BiCrSe3 [P21/m, no. 11]; r2SCAN+rVV10; shortest Cr–Se distance 2.57 Å; shortest Bi–Se distance 2.74 Å
NaUO2Br2 [Amm2, no. 38]; hybrid DFT (HSE06); computed band gap Eg 3.7 eV
ZnS [F-43m], Ru migration by the interstitial mechanism, zinc-blende, charge +2; hybrid DFT (HSE06) (remark: If the spin changes on the way, to 2 unpaired electrons, the barrier in r2SCAN in the smaller cell could be as low as 1.80 eV; If the spin changes on the way, to 4 unpaired electrons, the barrier in r2SCAN could be as low as 1.71 eV; If the spin changes on the way, to 4 unpaired electrons, the barrier in HSE06 could be as low as 1.87 eV); 3D migration barrier 2.46 eV
Pb2FeBiO6 [C2/m, no. 12], (010)-oriented surface, film thickness 5.7 Å; DFT (LDA) (remark: not the ground state); maximum site-projected spin moment 2.051 μ_B
C13H24ClNO [P-1]; r2SCAN with spin–orbit coupling; hole-band spin splitting 0.00 meV; valence-band spin-splitting coefficient α 0.00 eV Å; spin splitting of the conduction band 0.00 meV; spin-splitting parameter α of the conduction band 0.00 eV Å
Zr2RhZn2In6 [P4/mmm, no. 123]; DFT (r2SCAN); electric field gradient Vzz at Zr -2.49 ×10²¹ V/m²; zirconium electric field gradient (EFG) asymmetry parameter 0.00; magnitude of e²qQ/h at the Zr site 10.6 MHz; maximum zirconium nuclear quadrupole resonance (NQR) frequency 3.19 MHz; electric field gradient Vzz at Rh 2.01 ×10²¹ V/m²; rhodium electric field gradient (EFG) asymmetry parameter 0.00
ZnSbF7 [Imma, no. 74]; r2SCAN shifted to the HSE06 gap; direct optical absorption onset E_onset at 1 μm⁻¹ 6.76 eV; computed onset–gap separation (E_onset − E_gap) 1.04 eV; direct optical absorption onset E_onset at 10 μm⁻¹ 7.47 eV; α at 589 nm (direct transitions only) 0.00 per μm; maximum theoretical PV efficiency for a 0.5-micrometer-thick absorber (direct absorption only) 0.0 %
CoMoTeO6 [P21212, no. 18]; r2SCAN+U+rVV10; exfoliation energy 34.2 meV/Å²; exfoliation energy per unit area without the van der Waals term 14.89 meV/Å²